## Sr2CaPN [P4/mmm]
r²SCAN + SOC results
remark: The undoped crystal's own electrons and holes change the coefficient by 10 μV/K or more up to 10¹⁹ per cm³ at 900 K, and the second set's often at heavier doping and lower temperature too. Those values hang on the gap, and on giving electrons and holes the same relaxation time. r2SCAN usually makes a gap too narrow. HSE06 gives these bands a gap of 1.06 eV
intrinsic Seebeck coefficient along the a axis at 600 K: -132 μV K⁻¹
intrinsic Seebeck coefficient along the a axis at 900 K: -79 μV K⁻¹
undoped thermopower at 600 K with ∇T along c: -108 μV K⁻¹
undoped thermopower at 900 K with ∇T along c: -91 μV K⁻¹

## Co2FeO4 [Imma]
r²SCAN+U results
maximum phonon wavenumber: 682 cm^-1
mean vibrational frequency: 386 cm^-1
Debye temperature from the mean phonon frequency: 740 K
maximum phonon gap width Δω_max: 0 cm^-1
vibrational energy at 0 K: 71.7 meV atom⁻¹
specific heat capacity at constant volume c_V (T = 298 K): 0.544 kJ/(kg K)

## PRuSr [P4/nmm], (100) surface plane, 4.0 Å film
PBEsol results
vacuum work function: 3.63 eV

## BeCdS4Zn2 [R3m], -1.5% biaxial strain in the (0001) plane
MACE-MPA-0 (machine-learned potential) results
strain energy E_s: 3.753 meV atom⁻¹
average in-plane stress (tensile positive): -2.033 GPa

## UCo2Ni2Sn [Imm2], +3.6% biaxial strain in the (100) plane, other dimensions held
PBEsol results
remark: doubtful
spin polarization P close to the Fermi level: -28.73 %
highest spin moment of any atom: 1.138 μB
strain energy E_s: 38.60 meV atom⁻¹
average in-plane stress (tensile positive): 11.39 GPa

## CdLi2Se2SnTe2 [Fmm2]
MACE-MPA-0 (machine-learned potential) results
Voigt–Reuss–Hill shear modulus: 11.51 GPa
E_Hill: 30.08 GPa
highest Γ-point phonon frequency of the simulation cell: 332.5 cm^-1
excess enthalpy over a mechanical mixture of I-42m Li2CdSnTe4 and I-42m Li2CdSnSe4: 4.833 meV atom⁻¹
Hill-averaged Poisson ratio: 0.306
polycrystalline longitudinal elastic wave velocity v_l: 3.017 km s⁻¹

## melilite-type Ca2Ge2MgO7
r²SCAN results
hull distance: 54 meV atom⁻¹
cohesive energy: 5.37 eV per atom
ρ: 3.67 g/cm^3

## La3RhSe2, film, in (001) orientation,, about 9 Å thick (on the ordered crystal's own axes)
HSE06 results
mean density of states in a window of roughly ±0.2 eV centred on E_F: 0.442 states/eV per atom

## Co7Ir3 [Amm2]
r²SCAN results
magnetic moment per atom: 1.51 μB/atom

## Hf2Sc2Zr [Cmcm]
r²SCAN results
average net Bader charge per Sc atom: 0.75 e
average net Bader charge per Hf atom: -0.55 e
average net Bader charge per Zr atom: -0.33 e

## Nb2Se9(001)/cubic CdS(100) stack
r²SCAN+rVV10 results
interfacial work of separation: 0.606 J/m²
shortest interfacial contact distance: 2.30 Å

## Sn24.2Zn13.6O62.1 glass
r²SCAN+rVV10 results
remark: a learned potential made the glass; this method failed its lab check; its conductivities tend to be low
Allen-Feldman thermal conductivity at 100 K: 0.447 W/mK
Allen-Feldman thermal conductivity at 150 K: 0.592 W/mK
Allen-Feldman thermal conductivity at 200 K: 0.693 W/mK
Allen-Feldman thermal conductivity at 250 K: 0.763 W/mK
Allen-Feldman thermal conductivity at 400 K: 0.872 W/mK
Allen-Feldman thermal conductivity at 500 K: 0.905 W/mK